{"formula": "Mg3Sc3Pt2", "sg": "P-62m", "xc": "GGA-PBEsol", "unit-cell volume [Å³]": 159.8, "number of atoms in the cell": 8}
{"formula": "normal spinel Mg2O4Sn", "xc": "optB88-vdW", "unit-cell volume [Å³]": 660.9, "number of formula units Z": 8, "volume per atom [Å³]": 11.80}
{"formula": "AgAuCd4Li2", "sg": "R3m", "xc": "PET-OMAD-S (machine-learned potential)", "unit-cell volume (hexagonal axes, 24 atoms) [Å³]": 423.4}
{"formula": "ErNd3O6", "sg": "R-3", "xc": "r2SCAN meta-GGA", "unit-cell volume (hexagonal axes) [Å³]": 988.8, "number of formula units Z": 6}
{"formula": "Cd2HgSe2Te", "sg": "Cm", "xc": "PET-OMAD-S (machine-learned potential)", "unit-cell volume [Å³]": 726.2, "number of formula units Z": 4}
{"formula": "Cd3Ni2", "sg": "P-3m1", "xc": "MS-B86bl", "unit-cell volume [Å³]": 86.61, "number of formula units Z": 1, "volume per atom [Å³]": 17.32}
{"formula": "Hg11Mg4S16V", "sg": "Fmm2", "xc": "r2SCAN+rVV10", "unit-cell volume [Å³]": 3135, "number of atoms in the cell": 128}
{"formula": "Ta", "sg": "I4/mmm", "xc": "r2SCAN+rVV10", "unit-cell volume [Å³]": 36.68, "number of atoms in the cell": 2}
{"formula": "La2Pt3Zn6", "sg": "P-62m", "xc": "r2SCAN meta-GGA", "unit-cell volume [Å³]": 210.0, "number of atoms in the cell": 11}
{"formula": "NaTlPo", "sg": "P4/nmm", "xc": "r2SCAN+rVV10", "unit-cell volume (6 atoms) [Å³]": 200.3}
{"formula": "D022 NbAl3", "sg": "I4/mmm", "xc": "revPBE", "unit-cell volume [Å³]": 129.8, "number of formula units Z": 2}
{"formula": "BiLa4S4Sb", "sg": "P4/mmm", "xc": "MACE-MPA-0 (machine-learned potential)", "unit-cell volume [Å³]": 304.0, "number of formula units Z": 1}
{"formula": "FeHSe2", "sg": "Pnnm", "xc": "GGA-PBEsol", "unit-cell volume (Z = 2) [Å³]": 108.9, "volume per atom [Å³]": 13.62}
{"formula": "Bh CoPt", "sg": "P-6m2", "xc": "PET-OMat-S (machine-learned potential)", "unit-cell volume (2 atoms) [Å³]": 27.14, "volume per atom [Å³]": 13.57}
{"formula": "Lu4Ir2AgAuC2", "sg": "I4/mmm", "xc": "r2SCAN meta-GGA", "unit-cell volume [Å³]": 360.7, "number of atoms in the cell": 20}
{"formula": "GeTe", "sg": "P6_3/mmc", "xc": "CHGNet 0.3.0 (machine-learned potential)", "unit-cell volume [Å³]": 109.1, "number of formula units Z": 2, "volume per atom [Å³]": 27.28}
{"formula": "TaMoW8", "sg": "P-1", "xc": "BEEF-vdW", "unit-cell volume (10 atoms) [Å³]": 163.4, "volume per atom [Å³]": 16.34}
{"formula": "Co3IrTi2", "sg": "Pmn2_1", "xc": "HSE06 hybrid DFT", "remark": "doubtful: it relaxed to a cell whose proportions differ from the given one's by over 8%", "unit-cell volume [Å³]": 147.9, "number of atoms in the cell": 12}
{"formula": "AlIn5P5Sb", "sg": "P3m1", "xc": "PET-OMAD-S (machine-learned potential)", "unit-cell volume [Å³]": 310.1, "number of atoms in the cell": 12}
{"formula": "La2Mo2O7", "sg": "Pnnm", "xc": "r2SCAN+U", "unit-cell volume [Å³]": 294.6, "number of formula units Z": 2, "volume per atom [Å³]": 13.39}
{"formula": "LaAsO4", "sg": "I41/a", "xc": "TM", "unit-cell volume [Å³]": 320.0, "number of formula units Z": 4, "volume per atom [Å³]": 13.34}
{"formula": "Sn2Te3", "sg": "P1", "xc": "GGA-PBEsol", "unit-cell volume (10 atoms) [Å³]": 308.4}
{"formula": "Al10Co3NiTi2", "sg": "Amm2", "xc": "r2SCAN+rVV10", "unit-cell volume (32 atoms) [Å³]": 430.9, "volume per atom [Å³]": 13.46}
{"formula": "C4H6N2S2Ge", "sg": "Pmmn", "xc": "SevenNet-0+D3(BJ) (machine-learned potential)", "unit-cell volume (Z = 2) [Å³]": 361.9}